DFT results

r2SCAN predicts that calcium mercury tin oxide (CaHgSn2O6) (No. 31) has a total moment μ_tot of 0.00 μB per formula unit. r2SCAN predicts that Hf4NbSn3 intermetallic (No. 162) has a net magnetisation per formula unit of 0.00 μB. PBE gives strontium bismuth oxide (Sr4Bi2O) (No. 139) a total spin moment of 0.00 μB per formula unit. PBEsol gives Co4Cu intermetallic (No. 87) a total magnetic moment of 6.47 μB/formula unit. r2SCAN predicts that double perovskite Sr2HoRuO6 (remark: 4f moments left out) has a total magnetic moment of 0.00 μB per formula unit. r2SCAN predicts that lanthanum iridium oxide (La6IrO12) (No. 148) (remark: other calculations of this phase find no net moment) has a magnetic moment per formula unit of 3.00 μB. r2SCAN predicts that manganese aluminum boride (Mn3AlB) (No. 194) has a total magnetic moment per formula unit of 9.2 μB. r2SCAN gives La2Mo3O12 (P-421m) a net moment per formula unit of 0.00 μB. HSE06 predicts that europium cobalt phosphide (EuCo4P3) (No. 123) (remark: another spin order may be lower) has a total spin moment per formula unit of 6.87 μB. r2SCAN predicts that calcium plutonium selenide (CaPu2Se4) (No. 122) has a total moment μ_tot of 10.00 μB per formula unit. BLYP predicts that Fe2CoNi intermetallic (No. 123) has a total magnetic moment of 7.76 μB per formula unit. HSE06 gives SrTa2O6 (Pnma) a magnetic moment per formula unit of 0.00 μB. r2SCAN predicts that bismuth iron gallium oxide (Bi2FeGaO6) (No. 146) (remark: other calculations of this phase find no net moment) has a magnetic moment per formula unit of 4.98 μB. r²SCANh gives titanium tin oxide (Ti3SnO7) (No. 11) a magnetic moment of 0.00 μB/formula unit. HSE06 gives LiCuSe (P4/nmm) a net magnetic moment of 0.00 μB per formula unit. r²SCAN+rVV10 gives Bi2SO5 (No. 1) a net magnetic moment of 0.00 μB/formula unit. rev-vdW-DF2 predicts that LiAl(CN2)2 (No. 12) has a magnetic moment per formula unit of 0.00 μB. r2SCAN gives zinc hafnium ruthenium oxide (Zn15Hf16RuO48) (No. 1) a net moment per formula unit of 0.00 μB. r²SCAN+rVV10 predicts that barium chromium oxide (BaCrO3) (No. 194) (remark: the magnetic order is undecided) has a magnetic moment of 2.0 μB/formula unit. PBE predicts that cubic Mg2Sn has a total magnetic moment per formula unit of 0.00 μB. r2SCAN predicts that tantalum ruthenium phosphide (TaRuP) (No. 62) has a total magnetic moment of 0.00 μB per formula unit. LDA gives Magnéli phase V5O9 (P-1) a magnetic moment per formula unit of 1.51 μB. HSE06+D3(BJ) gives C12H16Cl2CuN4O8 (P-1) a magnetic moment of 1.00 μB per formula unit. r2SCAN predicts that platinum boride (Pt4B) (No. 164) (remark: the magnetic order is undecided) has a net moment of 0.57 μB/formula unit.